Calculated properties

r2SCAN+rVV10 predicts that monoclinic C4H3BrClN3 (space group P21/c) has a Br-site V_zz of 78.4 ×10²¹ V/m², an electric field gradient asymmetry η at the bromine nucleus of 0.07, an abs(C_Q) for Br of 585 MHz, a highest zero-field quadrupole resonance frequency of the Br nuclei of 293 MHz, a Cl-site V_zz of 34.1 ×10²¹ V/m² and an electric field gradient asymmetry η at the chlorine nucleus of 0.21. rev-vdW-DF2 gives trigonal PtLaI (space group P-3m1) (+1.5% (0001) biaxial strain) a computed E_g of 0.96 eV. r2SCAN+U predicts that monoclinic VSr2O4 (space group P21/c) has an electron effective mass m_e* along the b direction of 7.9 m_e. r2SCAN+U gives rhombohedral MnAg6F12 (space group R-3) a silver 4d density of states at the Fermi energy per eV per silver atom of 0.84, a manganese 3d density of states at the Fermi energy per eV per manganese atom of 0.12 and a fluorine 2p density of states at the Fermi energy per eV per fluorine atom of 0.18. HSE predicts that the (110) surface of RuCo4Al5 (space group P4/mmm) (8.1 Å film) (remark: doubtful: it includes the strain energy of another functional's geometry) has a surface energy per unit area of 2.52 J/m2. r²SCAN gives hexagonal Pd5La (space group P6/mmm) a computed E_g of 0.00 eV. HSE predicts that C on O's site next to S on O's site in β-Ga2O3 (space group C2/m) has a pairing energy (positive if bound) for C(O)⁰ + S(O)⁰ → (C(O)–S(O))⁰ of 1.29 eV. r²SCAN predicts that K2CaPuO6 (space group Fm-3m) has a formation energy of -2.35 eV atom⁻¹. spin-polarised G0W0@r2SCAN (with PBEsol+U's spin-orbit coupling added) gives α-diiron trioxide (start: r²SCAN) a spin–orbit-corrected G₀W₀(r²SCAN) bandgap of 2.34 eV, an energy separation between spin-up and spin-down conduction band minima from single-shot GW on r2SCAN with SOC of 0.00 eV and a spin-orbit-corrected offset of the lowest empty d level above E_C in single-shot GW starting from r2SCAN of 0.00 eV. r²SCAN gives hexagonal PdEuP (space group P63/mmc) a net magnetic moment μ of 2.22 μB per atom. r2SCAN+rVV10 gives Nb3ReSe8 (space group Cm) a depth of the monolayer conduction band minimum below the vacuum level of 5.39 eV, a net magnetic moment of the monolayer of 0.00 μB per formula unit, a layer thickness d (between outermost atomic centres) of 3.37 Å, a lattice strain on going from bulk to free-standing monolayer of 0.0 %, a bulk interlayer spacing of 6.49 Å and a shortest interlayer contact of 3.67 Å. r²SCAN gives orthorhombic AuSc5Sb2 (space group Pbam) an intraband plasma frequency of 1.86 eV, a r.m.s. Fermi speed of 2.06 ×10⁵ m/s, a λ × ρ_0 of 32.4 ×10⁻¹⁶ Ω m², a lowest plasma frequency ω_p of 1.62 eV, an ω_p,max of 2.21 eV and a ρλ along the most favorable axis of 24.9 ×10⁻¹⁶ Ω m². r2SCAN+D3(BJ) predicts that orthorhombic InCu2Y2 (space group Immm) has a V/N of 20.7 A^3/atom. r2SCAN+U predicts that tetragonal GaCoTeO6 (space group P42nm) has a V/N of 10.0 A^3/atom. r2SCAN+rVV10 predicts that rhombohedral ScAgTl2Cl6 (space group R-3) has a n(Tl 6s) per atom summed over filled states of 2.0, a DOS-weighted average of E − E_VBM over occupied Tl 6s states of -3.28 eV, a n(Tl 6p) per atom summed over filled states of 0.7, a n(Ag 4d) per atom summed over filled states of 9.9, a DOS-weighted average of E − E_VBM over occupied Ag 4d states of -1.51 eV and a n(Sc 3d) per atom summed over filled states of 1.5. r2SCAN+rVV10 with HSE06 band edges gives the Tm(Cd) defect in tetragonal rubidium tetrachlorocadmate (space group I4/mmm) (defect formation energy minimized over growth conditions) (remark: further charges may be stable) a formation energy E_f of the defect with charge +1 for a Fermi level at the top of the valence band of -2.73 eV. r2SCAN+U predicts that orthorhombic V3ZnO8 (space group Iba2) has a magnetization of 0.079 T. r2SCAN+rVV10 gives trigonal YSr2Se3 (space group P-3m1) an average Sr Bader charge of 1.45 e, an average Y Bader charge of 1.78 e and an average Se Bader charge of -1.56 e. r²SCAN gives orthorhombic PtHgMgO4 (space group Imma) a Mg-site V_zz of 1.94 ×10²¹ V/m², an electric field gradient asymmetry η at the magnesium nucleus of 0.78, an abs(C_Q) for Mg of 9.36 MHz and a highest zero-field quadrupole resonance frequency of the Mg nuclei of 2.57 MHz. r2SCAN with HSE06 band edges gives the V(Se) defect in monoclinic OsSbSe (space group P21/c) (defect formation energy minimized over growth conditions) (remark: further charges may be stable) a ΔH_f (E_F = E_VBM + E_g/2) of 3.67 eV. r2SCAN+U predicts that orthorhombic Ce2SiO4Se (space group Pbcm) has a m*_h,b of 8.2 m_e. r²SCAN predicts that La2AlSn (space group Amm2) (remark: metallic, and in good metals electrons carry most of the heat) has a ratio of bulk modulus to shear modulus of 1.63, a compressional wave velocity of 4.22 km s⁻¹, a shear wave velocity of 2.45 km s⁻¹, a mean acoustic wave velocity of 2.72 km s⁻¹, a Debye temperature T_D of 257 K and a minimum lattice thermal conductivity κ_min of 0.51 W/(m·K). r²SCAN gives rhombohedral Cu2Ni3 (space group R-3m) a Re(ε) at 633 nm of -12 and an Im(ε) at 633 nm of 19. r2SCAN with HSE06 band edges gives the O(N) defect in hexagonal Al5C3N (space group P63mc) a charge-state transition level (+1/0) referenced to the VBM of 1.60 eV and a charge-state transition level (+1/0) under the CBM of 0.02 eV. r2SCAN+rVV10 gives LaBi3Te6 (space group P21/m) a nearest-neighbour bond length d(Bi–Te) of 2.97 Å and a nearest-neighbour bond length d(La–Te) of 3.26 Å. r²SCAN gives orthorhombic CrThB4 (space group Pbam) a C44 of 209 GPa, a C55 of 212 GPa and a C66 of 198 GPa. r2SCAN+rVV10 predicts that orthorhombic Pb3O5S (space group Cmc21) has a m*_DOS,h of 7.5 m_e, a valence band effective density of states N_v at 300 K of 5.1e+20 cm^-3 and an energy separation ΔE to the next valence band of 0.09 eV. r²SCAN predicts that tetragonal ScTbGe (space group I4/mmm) has an absorption cross section per unit volume of a small sphere in water from 400 to 700 nm of 16 μm²/μm³ and an absorption cross section per unit volume of a small sphere in water from 700 to 1350 nm of 4.7 μm²/μm³. r2SCAN+rVV10 gives monoclinic GaSbCl6 (space group P21/c) an average Ga Bader charge of 1.65 e, an average Sb Bader charge of 1.68 e and an average Cl Bader charge of -0.55 e. r²SCAN predicts that Y2RuAg (space group P4/mmm) has a density of states at the Fermi level of 0.51 per eV per atom. r2SCAN+rVV10 predicts that Cs2GaSb2 (space group Pnma) has a ΔE_hull of 0.0 meV atom⁻¹, a cohesive energy per atom of 2.62 eV atom⁻¹, a crystallographic density D_x of 4.60 g cm⁻³ and an E_form (SOC) of -0.587 eV atom⁻¹. r2SCAN+U predicts that trigonal Mo2InScO8 (space group P-3m1) (remark: without LO-TO splitting) has a highest Γ-point phonon frequency of 980 1/cm.